DFT (r2SCAN) gives KNa$_2$MnGa$_2$O$_6$(OH)$_4$ (space group P1) a ΔH$_f$ of -1.6 eV atom⁻¹.

r2SCAN+rVV10 predicts that SrInBi (space group P3m1) has a ΔH$_f$ of -0.6 eV atom⁻¹.

DFT (r2SCAN) predicts that AuInGeSe2S2 (space group C2) (1 + 1 superlattice) (remark: doubtful: it includes the strain energy of another functional's geometry) has a ΔH$_f$ of -0.4 eV atom⁻¹.

DFT (r2SCAN) gives WRe$_3$C$_2$ (space group P3m1) a ΔH$_f$ of 0.0 eV atom⁻¹.

r2SCAN+U predicts that Cu$_2$FeRhO$_4$ (space group P2/m) has a ΔH$_f$ of -1.1 eV atom⁻¹.

DFT (r2SCAN) gives CoWP$_2$ (space group P6$_3$/mmc) a ΔH$_f$ of -0.5 eV atom⁻¹.

r2SCAN+U gives a random mixed crystal of Sr$_{0.75}$Ca$_{0.25}$V$_3$O$_7$ (space group Pnma) a ΔH$_f$ of -2.7 eV atom⁻¹.

DFT (r2SCAN) gives CaIrPtAl$_2$ (space group P4/nmm) a ΔH$_f$ of -1.0 eV atom⁻¹.

r2SCAN+U predicts that eight-layer shifted hexagonal perovskite Ba$_8$CoNb$_6$O$_{24}$ has a ΔH$_f$ of -3.2 eV atom⁻¹.

r2SCAN+rVV10 gives Ti$_2$OSe$_2$ (space group P-1) a ΔH$_f$ of -1.9 eV atom⁻¹.

DFT (r2SCAN) gives Mn$_3$Ni$_7$Ge$_2$ (space group I4/mmm) a ΔH$_f$ of -0.3 eV atom⁻¹.

MACE-MPA-0 (machine-learned potential) predicts that RhCu$_2$Zn$_3$ (space group P4/mmm) has a ΔH$_f$ of -0.2 eV atom⁻¹.